{"formula": "CoMnTe", "sg": "No. 63", "xc": "r2SCAN + SOC", "magnetic anisotropy energy density [MJ/m³]": 3.10}
{"formula": "AgInMn2S4", "sg": "No. 121", "xc": "r2SCAN + SOC", "magnetic anisotropy energy density [MJ/m³]": -0.056, "MAE [meV per magnetic atom]": -0.032}
{"formula": "Br6InMnY", "sg": "No. 163", "xc": "r2SCAN + SOC", "magnetic anisotropy energy density [MJ/m³]": -0.014, "MAE [meV per magnetic atom]": -0.027}
{"formula": "FePt3Rh", "sg": "No. 63", "xc": "r2SCAN + SOC", "magnetic anisotropy energy density [MJ/m³]": 4.43, "MAE [meV per magnetic atom]": 2.0, "anisotropy field [T]": 13, "magnetic hardness parameter κ": 2.73, "theoretical (BH)_max [kJ/m³]": 149, "spin-only magnetisation [T]": 0.86}
{"formula": "FePd13", "sg": "No. 12", "xc": "r2SCAN + SOC", "magnetic anisotropy energy density [MJ/m³]": 0.70, "MAE [meV per magnetic atom]": 0.92, "anisotropy field [T]": 4.0, "magnetic hardness parameter κ": 2.13, "theoretical (BH)_max [kJ/m³]": 38, "spin-only magnetisation [T]": 0.44}
{"formula": "V3Se4S2", "sg": "P-6m2", "xc": "r2SCAN + SOC", "magnetic anisotropy energy density [MJ/m³]": -0.83, "MAE [meV per magnetic atom]": -0.31}
{"formula": "Co2FePt", "sg": "No. 139", "xc": "r2SCAN + SOC", "magnetic anisotropy energy density [MJ/m³]": 1.16, "MAE [meV per magnetic atom]": 0.12, "anisotropy field [T]": 1.7, "magnetic hardness parameter κ": 0.71, "theoretical (BH)_max [kJ/m³]": 576, "spin-only magnetisation [T]": 1.70}
{"formula": "FeRu5Ti4", "sg": "No. 123", "xc": "r2SCAN + SOC", "magnetic anisotropy energy density [MJ/m³]": -0.76, "MAE [meV per magnetic atom]": -0.67}
{"formula": "AuFeNNi2", "sg": "No. 123", "xc": "r2SCAN + SOC", "magnetic anisotropy energy density [MJ/m³]": -3.64, "MAE [meV per magnetic atom]": -1.3}
{"formula": "CuNi4Rh4", "sg": "No. 139", "xc": "r2SCAN + SOC", "magnetic anisotropy energy density [MJ/m³]": 4.00, "MAE [meV per magnetic atom]": 0.35, "anisotropy field [T]": 14, "magnetic hardness parameter κ": 3.02, "theoretical (BH)_max [kJ/m³]": 110, "spin-only magnetisation [T]": 0.74}
{"formula": "CrIr2Ti3", "sg": "No. 123", "xc": "r2SCAN + SOC", "magnetic anisotropy energy density [MJ/m³]": -0.76, "MAE [meV per magnetic atom]": -0.41}
{"formula": "B2MnO6Sr2", "sg": "No. 12", "xc": "r2SCAN + SOC", "magnetic anisotropy energy density [MJ/m³]": 0.012, "MAE [meV per magnetic atom]": 0.0099}
{"formula": "Li2MnO8Sn3", "sg": "No. 166", "xc": "r2SCAN + SOC", "magnetic anisotropy energy density [MJ/m³]": -0.027, "MAE [meV per magnetic atom]": -0.029}
{"formula": "1T-CrSe2", "xc": "r2SCAN + SOC", "magnetic anisotropy energy density [MJ/m³]": -0.63, "MAE [meV per magnetic atom]": -0.24, "spin-only magnetisation [T]": 0.44}
{"formula": "MnO9Sn2Sr3", "sg": "No. 164", "xc": "r2SCAN + SOC", "magnetic anisotropy energy density [MJ/m³]": 0.011, "MAE [meV per magnetic atom]": 0.013}
{"formula": "MgCoIrGa", "sg": "F-43m", "xc": "r2SCAN + SOC", "magnetic anisotropy energy density [MJ/m³]": 1.48, "MAE [meV per magnetic atom]": 0.50}